Simulation summary

tetragonal manganese gallium selenide (P-42m, tetragonal)
functional: r2SCAN+rVV10
total magnetic moment per atom: 0.00 μ_B/atom

CaLa2SnN (P4/mmm)
functional: r²SCAN
total magnetic moment per atom: 0.00 μ_B/atom

orthorhombic chromium phosphate (Imma, orthorhombic)
functional: r2SCAN+U
total magnetic moment per atom: 0.00 μ_B/atom

tetragonal Co4Ga3Ge (P4/mmm, tetragonal), under uniaxial strain of -0.5% in the [110] direction
functional: GGA-PBEsol
total magnetic moment per atom: 0.18 μ_B/atom

Ir3BSb (P-1)
functional: r2SCAN+rVV10
total magnetic moment per atom: 0.00 μ_B/atom

trigonal Ir7Mn2 (P-31m, trigonal)
functional: GGA-PBEsol
remark: not the ground state
total magnetic moment per atom: 0.31 μ_B/atom

monoclinic Fe2AsS3 (Pm, monoclinic)
functional: r²SCAN
total magnetic moment per atom: 0.00 μ_B/atom

hexagonal YNb3O6 (P6322, hexagonal)
functional: r²SCAN
total magnetic moment per atom: 0.00 μ_B/atom

tetragonal Ti2FeNi9 (P4/mmm, tetragonal)
functional: r2SCAN+rVV10
total magnetic moment per atom: 0.45 μ_B/atom

V7Co6 (R-3m)
functional: r²SCAN
total magnetic moment per atom: 0.00 μ_B/atom

triclinic CsOsH2Br8 (P-1, triclinic)
functional: r2SCAN+rVV10
total magnetic moment per atom: 0.00 μ_B/atom

Mn3Al5 (P4/mmm)
functional: r²SCAN
total magnetic moment per atom: 0.00 μ_B/atom

orthorhombic ordered Sn0.5Ge0.5O2 (Cmmm, orthorhombic)
functional: r2SCAN+rVV10
total magnetic moment per atom: 0.00 μ_B/atom

tetragonal Ga4Fe4C (I4/mmm, tetragonal)
functional: MVS
total magnetic moment per atom: 0.68 μ_B/atom

triclinic C10H12CuN4O6 (P-1, triclinic)
functional: r2SCAN+rVV10
total magnetic moment per atom: 0.00 μ_B/atom

monoclinic TlAgPuCl5 (C2/c, monoclinic)
functional: r2SCAN+rVV10
total magnetic moment per atom: 0.62 μ_B/atom

gamma-manganese dioxide (C2/m, monoclinic)
functional: r2SCAN+U
total magnetic moment per atom: 0.33 μ_B/atom

monoclinic Ca2BiMnO6 (P21/c, monoclinic)
functional: HSE
total magnetic moment per atom: 0.00 μ_B/atom

tetragonal PbPr2Se4 (I-42d, tetragonal)
functional: r2SCAN+rVV10
remark: 4f moments left out
total magnetic moment per atom: 0.00 μ_B/atom

monoclinic Mn3AlTe6 (Pm, monoclinic), at 3 GPa
functional: LDA
total magnetic moment per atom: 0.87 μ_B/atom

trigonal ZrNb2ReS8 (P3m1, trigonal), under biaxial strain of -1.6% in the (0001) plane
functional: HSE06+D3(BJ)
remark: doubtful
total magnetic moment per atom: 0.13 μ_B/atom

monoclinic Ca2W3O8 (Cm, monoclinic)
functional: r2SCAN+U
total magnetic moment per atom: 0.00 μ_B/atom

tetragonal NbFe2Ni9 (P4/mmm, tetragonal)
functional: r²SCAN
total magnetic moment per atom: 0.00 μ_B/atom

orthorhombic RhCo3Ag2 (Amm2, orthorhombic)
functional: HISS
total magnetic moment per atom: 1.25 μ_B/atom